According to HSE06 hybrid DFT, (SeF6)11(TeF6) in P-3 has a calculated bandgap energy of 6.49 eV.
According to HSE06 hybrid DFT, TiTeS in P21/m has a calculated bandgap energy of 0.00 eV.